When Al₃Hf₃C₅ (P6₃/mmc) is calculated with r2SCAN, the cell volume V is 261.1 Å³ and the number of formula units Z is 2.
We ran PBEsol on LaVO4 (I41/a) and found that its cell volume V is 316.4 Å³ and its number of atoms in the cell is 24.
We ran r2SCAN+rVV10 on Zn₁₁La₃ (Immm) and found that its cell volume V is 530.9 Å³, its number of formula units Z is 2 and its volume per atom is 18.96 Å³.
When Hf2TlN (P63/mmc) is calculated with r2SCAN+rVV10, the cell volume V (Z = 2) is 134.2 Å³.
We ran SevenNet-0 (machine-learned potential) on ZnSeO3 (Pnma) and found that its cell volume V is 240.9 Å³ and its number of formula units Z is 4.
When Au₅Ir (C2/m) is calculated with N12, the cell volume V (12 atoms) is 201.3 Å³ and the volume per atom is 16.77 Å³.
We ran HSE06 on Cu₃PSe₃S (Cm) and found that its cell volume V is 319.4 Å³ and its number of formula units Z is 2.
We ran MACE-MPA-0 (machine-learned potential) on TiPbSe₃ (Amm2) and found that its cell volume V is 275.6 Å³ and its number of formula units Z is 2.
We ran r2SCAN on Sn4GeC3 (P-43m) and found that its cell volume V is 151.3 Å³ and its number of formula units Z is 1.
When TaIrCo2 (P4/mmm) is calculated with PBEsol, the cell volume V is 50.75 Å³ and the number of formula units Z is 1.
We ran r2SCAN on FeO(OH) (Pca21) and found that its cell volume V is 132.3 Å³ and its number of formula units Z is 4.
We ran r2SCAN+rVV10 on cubic perovskite RuBaO₃ and found that its cell volume V (Z = 1) is 64.05 Å³ and its volume per atom is 12.81 Å³.